Simulation summary

Calculations on FeGa₂S₅ [Pmn2₁] with PET-MAD, harmonic, at constant volume, on a structure that the potential relaxed and DFT didn't yield a harmonic heat capacity at 298 K by a learned potential of 172.8 J/(mol K).
With PBEsol+DMFT, we obtain for Co₄Ru₃Ni [P4̄m2] an electronic heat capacity coefficient γ of 60.168 mJ/(mol K²).
Calculations on EuLuS₂ [R3̄m] with r2SCAN yield an energy above hull of 0.0 meV/atom, a cohesive energy of 5.40 eV/atom, a states at Fermi level of 0.35 per eV per atom, an unenhanced Sommerfeld coefficient of 3.32 mJ/(mol K²) and a density of 7.44 g/cm³.
With r2SCAN, we obtain for TaFe₂Ru [P4mm] an energy above hull of 52 meV/atom, a cohesive energy of 6.06 eV/atom, a states at Fermi level of 0.24 per eV per atom, an unenhanced Sommerfeld coefficient of 2.28 mJ/(mol K²), a density of 11.83 g/cm³ and a formation energy with spin-orbit coupling of -0.168 eV/atom.
Calculations on Ba₄MgIn₂ [R3̄m] with r2SCAN yield an energy above hull of 71 meV/atom, a cohesive energy of 2.42 eV/atom, a states at Fermi level of 1.00 per eV per atom, an unenhanced Sommerfeld coefficient of 16.45 mJ/(mol K²) and a density of 4.31 g/cm³.
Calculations on SrCoNiP₂ [F222] (ordered, space group I4̄m2) with PBEsol+DMFT yield an electronic heat capacity coefficient γ of 12.115 mJ/(mol K²).
With r2SCAN, we obtain for NbPt₁₂Ga₃ [P4/mmm] an energy above hull of 2 meV/atom, a cohesive energy of 5.74 eV/atom, a states at Fermi level of 0.48 per eV per atom, an unenhanced Sommerfeld coefficient of 18.2 mJ/(mol K²), a density of 18.12 g/cm³ and a formation energy with spin-orbit coupling of -0.520 eV/atom.
Calculations on LaTh4Se5 [C2/m] with r²SCAN+rVV10 yield an energy above hull of 10 meV/atom, a cohesive energy of 6.16 eV/atom, a states at Fermi level of 0.65 per eV per atom, an unenhanced Sommerfeld coefficient of 15.3 mJ/(mol K²), a density of 9.22 g/cm³ and a formation energy with spin-orbit coupling of -1.831 eV/atom.
With PBEsol+DMFT, we obtain for TaW₃Ru₂ [Cmm2] an electronic heat capacity coefficient γ of 16.740 mJ/(mol K²).
With PBEsol+DMFT, we obtain for MnIr3Pd [Imm2] (on the lattice of MnCo3Pd) an electronic heat capacity coefficient γ of 14.415 mJ/(mol K²).
With r2SCAN, we obtain for TiW₃ [Immm] a vibrational entropy (50 K) of 8.4 J/(mol K), a vibrational entropy (100 K) of 36.0 J/(mol K), a vibrational entropy (200 K) of 87.6 J/(mol K), a vibrational entropy (298 K) of 123.6 J/(mol K), a vibrational entropy (600 K) of 190.8 J/(mol K) and a vibrational entropy (1000 K) of 241.2 J/(mol K).
With r²SCAN, harmonic, we obtain for ZnSc₂Se₄ [Fd3̄m] a ratio of the lowest phonon gap's upper edge to its lower (1 if there is no gap) by r2SCAN of 1.05, a zero-point energy by r2SCAN of 29.6 meV per atom and a vibrational entropy at 298 K by r2SCAN of 242.9 J/(mol K).
Calculations on Ca₂Rh₄AlSi₃ [P4̄m2] with r2SCAN yield an energy above hull of 53 meV/atom, a cohesive energy of 5.33 eV/atom, a states at Fermi level of 0.42 per eV per atom, an unenhanced Sommerfeld coefficient of 9.9 mJ/(mol K²) and a density of 5.95 g/cm³.
Calculations on V₂W₃N₅ [P6̄m2] with PBEsol+DMFT yield an electronic heat capacity coefficient γ of 12.57 mJ/(mol K²).
Calculations on ZrFePd₆ [P4/mmm] with r2SCAN yield an energy above hull of 0.0 meV/atom, a cohesive energy of 4.87 eV/atom, a states at Fermi level of 0.30 per eV per atom, an unenhanced Sommerfeld coefficient of 5.60 mJ/(mol K²) and a density of 10.71 g/cm³.
With r2SCAN, we obtain for CaMn₄P₁₂ [Im3̄] an energy above hull of 81 meV/atom, a cohesive energy of 3.71 eV/atom, a states at Fermi level of 0.29 per eV per atom, an unenhanced Sommerfeld coefficient of 11.7 mJ/(mol K²) and a density of 4.15 g/cm³.
With PBEsol+DMFT, we obtain for YZnNiGe₂ [I4̄m2] an electronic heat capacity coefficient γ of 2.950 mJ/(mol K²).
Calculations on Al₂Sn(BO₃)₂F₂ [I4₁/amd] with r2SCAN yield an isochoric heat capacity (50 K) of 23 J/(mol K), an isochoric heat capacity (100 K) of 70 J/(mol K), an isochoric heat capacity (200 K) of 152 J/(mol K), an isochoric heat capacity (298 K) of 204 J/(mol K), an isochoric heat capacity (600 K) of 276 J/(mol K) and an isochoric heat capacity (1000 K) of 304 J/(mol K).
Calculations on Ti₆Co₅Cu [Immm] with r2SCAN yield an energy above hull of 27 meV/atom, a cohesive energy of 4.97 eV/atom, a states at Fermi level of 0.64 per eV per atom, an unenhanced Sommerfeld coefficient of 18.0 mJ/(mol K²) and a density of 6.60 g/cm³.
Calculations on Fe₂NiPtN [P4/mmm] with r2SCAN yield an energy above hull of 7 meV/atom, a cohesive energy of 5.11 eV/atom, a states at Fermi level of 0.52 per eV per atom, an unenhanced Sommerfeld coefficient of 6.10 mJ/(mol K²), a density of 11.19 g/cm³ and a formation energy with spin-orbit coupling of -0.209 eV/atom.
Calculations on Sc₂NiPt [P4/mmm] with r2SCAN yield an energy above hull of 17 meV/atom, a cohesive energy of 5.49 eV/atom, a states at Fermi level of 0.60 per eV per atom, an unenhanced Sommerfeld coefficient of 5.68 mJ/(mol K²), a density of 8.55 g/cm³ and a formation energy with spin-orbit coupling of -0.876 eV/atom.
Calculations on CdS [R3m] with r²SCAN+rVV10 yield a vibrational entropy (50 K) of 13.8 J/(mol K), a vibrational entropy (100 K) of 30.0 J/(mol K), a vibrational entropy (200 K) of 55.6 J/(mol K), a vibrational entropy (298 K) of 73.4 J/(mol K), a vibrational entropy (600 K) of 106.8 J/(mol K) and a vibrational entropy (1000 K) of 132.0 J/(mol K). Experimentally, CdS (wurtzite, P63mc) has a standard entropy of 71 J/(mol K) (298 K).
Calculations on MnInAl2 [P4/nmm] with PET-OMat, harmonic, on a structure that the potential relaxed and DFT didn't yield a ratio of the lowest phonon gap's upper edge to its lower (1 if there is no gap) by a learned potential of 1, a zero-point energy by a learned potential of 36.5 meV per atom and a vibrational entropy at 298 K by a learned potential of 132.8 J/(mol K).
With r2SCAN, we obtain for Al₂TeS₄ [I4/m] an isochoric heat capacity (50 K) of 37.8 J/(mol K), an isochoric heat capacity (100 K) of 81.9 J/(mol K), an isochoric heat capacity (200 K) of 130.9 J/(mol K), an isochoric heat capacity (298 K) of 151.2 J/(mol K), an isochoric heat capacity (600 K) of 168.0 J/(mol K) and an isochoric heat capacity (1000 K) of 172.2 J/(mol K).
Calculations on Co₃Al₂ [R3̄m] with PBEsol+DMFT yield an electronic heat capacity coefficient γ of 47.050 mJ/(mol K²).
Calculations on Ta₄Mn₃Ru [Pmmm] with r2SCAN yield an energy above hull of 8 meV/atom, a cohesive energy of 6.18 eV/atom, a states at Fermi level of 0.26 per eV per atom, an unenhanced Sommerfeld coefficient of 4.80 mJ/(mol K²), a density of 14.14 g/cm³ and a formation energy with spin-orbit coupling of -0.213 eV/atom.
With r²SCAN+rVV10, we obtain for Zn₂GaCr₃Te₈ [R3̄m] an energy above hull of 37 meV/atom, a cohesive energy of 3.12 eV/atom, a states at Fermi level of 0.016 per eV per atom, an unenhanced Sommerfeld coefficient of 0.6 mJ/(mol K²), a density of 6.18 g/cm³ and a formation energy with spin-orbit coupling of -0.427 eV/atom.
With r²SCAN+rVV10, we obtain for amorphous Sb₀.₂₈Se₀.₅₂S₀.₂ (remark: a learned potential made the glass) a vibrational entropy at 300 K of 5.10 k_B per atom and a zero-point energy of 25.6 meV/atom.
With r2SCAN, we obtain for Y₅Sn₃Se [P6₃/mcm] an energy above hull of 0.0 meV/atom, a cohesive energy of 4.86 eV/atom, a states at Fermi level of 0.52 per eV per atom, an unenhanced Sommerfeld coefficient of 10.98 mJ/(mol K²), a density of 6.03 g/cm³ and a formation energy with spin-orbit coupling of -1.200 eV/atom.
With r2SCAN, we obtain for Sc₂Cu₂Ge₃ [Cmcm] an energy above hull of 44 meV/atom, a cohesive energy of 4.49 eV/atom, a states at Fermi level of 0.26 per eV per atom, an unenhanced Sommerfeld coefficient of 4.27 mJ/(mol K²) and a density of 6.29 g/cm³.
With r2SCAN, we obtain for SrSO4 [P21/c] an isochoric heat capacity (50 K) of 23.4 J/(mol K), an isochoric heat capacity (100 K) of 52.8 J/(mol K), an isochoric heat capacity (200 K) of 81.6 J/(mol K), an isochoric heat capacity (298 K) of 100.2 J/(mol K), an isochoric heat capacity (600 K) of 129.0 J/(mol K) and an isochoric heat capacity (1000 K) of 141.0 J/(mol K). Experiment gives SrSO4 (celestine, Pnma) a heat capacity of 104 J/(mol K) (291 to 324 K).
Calculations on SrAg₂MnS₄ [I4̄2m] with r2SCAN yield an energy above hull of 80 meV/atom, a cohesive energy of 3.70 eV/atom, a states at Fermi level of 0.36 per eV per atom, an unenhanced Sommerfeld coefficient of 6.88 mJ/(mol K²) and a density of 4.65 g/cm³.